crystal  symmetry  case  theory  remark  result
Mg2ZnP2  P3m1  -  r²SCAN  -  S_vib(50 K) 10.5 J/(mol K); S_vib(100 K) 40.5 J/(mol K); S_vib(200 K) 98.0 J/(mol K); S_vib(298 K) 141.0 J/(mol K); S_vib(600 K) 223.5 J/(mol K); S_vib(1000 K) 286.0 J/(mol K)
WCo3  P4/mmm  -  PBEsol+DMFT  -  Sommerfeld coefficient 46.32 mJ/(mol K²)
CsLiLa2S4  Cmcm  element: Li  r2SCAN+rVV10, harmonic, at constant volume  -  molar heat capacity at constant volume at 298 K (harmonic, r²SCAN) 184.0 J/(mol K)
TiVGeN  P-3m1  -  r²SCAN  -  energy above the hull (EAH) 95 meV/atom; cohesive energy 5.55 eV/atom; D(EF) 0.60 per eV per atom; Sommerfeld parameter γ from the bare DOS at EF 5.60 mJ/(mol K²); density ρ 6.26 g/cm^3
Sc2TaC3  C2/m  -  r²SCAN  -  energy above the hull (EAH) 69 meV/atom; cohesive energy 7.16 eV/atom; D(EF) 0.40 per eV per atom; Sommerfeld parameter γ from the bare DOS at EF 5.64 mJ/(mol K²); density ρ 7.08 g/cm^3; ΔEf with SOC -0.682 eV/atom
Zn4NiAu  P4/mmm  -  PBEsol+DMFT  -  Sommerfeld coefficient 4.140 mJ/(mol K²)
CoPtCu3Al3  P4mm  -  PBEsol+DMFT  -  Sommerfeld coefficient 13.480 mJ/(mol K²)
amorphous 66.7SiO2–19.3K2O–14B2O3 (mol%)  -  -  r2SCAN+rVV10  a learned potential made the glass  vibrational entropy at 300 K 2.20 k_B per atom; zero-point energy 96.4 meV/atom
Pd6Cu5Zn  Cmmm  -  r²SCAN  -  energy above the hull (EAH) 0.0 meV/atom; cohesive energy 4.03 eV/atom; D(EF) 0.24 per eV per atom; Sommerfeld parameter γ from the bare DOS at EF 6.7 mJ/(mol K²); density ρ 10.62 g/cm^3
Sc5Sb3N  P6_3/mcm  -  r²SCAN  -  energy above the hull (EAH) 65 meV/atom; cohesive energy 4.84 eV/atom; D(EF) 0.65 per eV per atom; Sommerfeld parameter γ from the bare DOS at EF 13.86 mJ/(mol K²); density ρ 5.58 g/cm^3; ΔEf with SOC -1.224 eV/atom
TiVSn2S8  P2/m  +2% equibiaxial strain in (001)  PBEsol+DMFT  -  Sommerfeld coefficient 32.48 mJ/(mol K²)
Na3In2  P4132  -  r2SCAN, harmonic  -  edge wavenumber ratio ν_high/ν_low for the first gap in the r2SCAN lattice vibration spectrum (1 in the absence of a gap) 1; r2SCAN ZPE 19.1 meV/atom; entropy of lattice vibrations at 298 K at the r2SCAN level 225.5 J/(mol K)
Ni2IO6  Pnnm  -  r2SCAN+U, quasi-harmonic to first order, at constant pressure, with the electrons' part, if any  -  heat capacity at constant pressure at room temperature (r2SCAN+U) 171.9 J/(mol K)
amorphous Ga5Ge20Se75  -  -  r2SCAN+rVV10  a learned potential made the glass  vibrational entropy at 300 K 4.90 k_B per atom; zero-point energy 27.7 meV/atom
La2YZrP4  P2/m  -  r²SCAN  -  energy above the hull (EAH) 29 meV/atom; cohesive energy 5.64 eV/atom; D(EF) 0.23 per eV per atom; Sommerfeld parameter γ from the bare DOS at EF 4.40 mJ/(mol K²); density ρ 5.07 g/cm^3
Cd4TeSe3  R3m  -  r2SCAN+rVV10  -  constant-volume heat capacity (Cv, 50 K) 92.8 J/(mol K); constant-volume heat capacity (Cv, 100 K) 153.6 J/(mol K); constant-volume heat capacity (Cv, 200 K) 185.6 J/(mol K); constant-volume heat capacity (Cv, 298 K) 192.8 J/(mol K); constant-volume heat capacity (Cv, 600 K) 197.6 J/(mol K); constant-volume heat capacity (Cv, 1000 K) 199.2 J/(mol K)
AgHg2InTe4  I-42m  -  GGA-PBEsol  -  minimum optical phonon frequency ω_min at the Γ point (imaginary modes negative) 25.32 cm^-1; mean linear thermal expansivity at room temperature 5.417 ×10⁻⁶ K⁻¹; average Grüneisen parameter at room temperature 0.587; heat capacity Cp at room temperature 195.84 J/(mol K); S at 298.15 K 402.00 J/(mol K)
Ag2IrF8  C2/m  -  r2SCAN+rVV10  -  energy above the hull (EAH) 42 meV/atom; cohesive energy 3.41 eV/atom; D(EF) 0.44 per eV per atom; Sommerfeld parameter γ from the bare DOS at EF 11.6 mJ/(mol K²); density ρ 6.04 g/cm^3; ΔEf with SOC -1.508 eV/atom
La3AlO6  Cmc2_1  -  r2SCAN, quasi-harmonic to first order, at constant pressure, with the electrons' part, if any  -  heat capacity at constant pressure at room temperature (r2SCAN) 203 J/(mol K)
Sr2ZnSbP  P2_1/m  -  r2SCAN+rVV10  -  S_vib(50 K) 30.0 J/(mol K); S_vib(100 K) 80.0 J/(mol K); S_vib(200 K) 151.0 J/(mol K); S_vib(298 K) 197.5 J/(mol K); S_vib(600 K) 282.5 J/(mol K); S_vib(1000 K) 345.5 J/(mol K)
Ti2Si  I4/mcm  -  r2SCAN, harmonic  -  edge wavenumber ratio ν_high/ν_low for the first gap in the r2SCAN lattice vibration spectrum (1 in the absence of a gap) 1; r2SCAN ZPE 50.1 meV/atom; entropy of lattice vibrations at 298 K at the r2SCAN level 64.8 J/(mol K)
Li2ZnGeS4  Pc  -  r²SCAN  -  S_vib(50 K) 18.4 J/(mol K); S_vib(100 K) 60.0 J/(mol K); S_vib(200 K) 141.6 J/(mol K); S_vib(298 K) 206.4 J/(mol K); S_vib(600 K) 336.0 J/(mol K); S_vib(1000 K) 435.2 J/(mol K)
MgIn  C2/m  -  r²SCAN  -  energy above the hull (EAH) 31 meV/atom; cohesive energy 2.16 eV/atom; D(EF) 0.37 per eV per atom; Sommerfeld parameter γ from the bare DOS at EF 1.76 mJ/(mol K²); density ρ 4.98 g/cm^3
Nb3PTe3  P6_3/m  -  r²SCAN  -  energy above the hull (EAH) 43 meV/atom; cohesive energy 4.92 eV/atom; D(EF) 0.39 per eV per atom; Sommerfeld parameter γ from the bare DOS at EF 6.44 mJ/(mol K²); density ρ 6.91 g/cm^3; ΔEf with SOC -0.703 eV/atom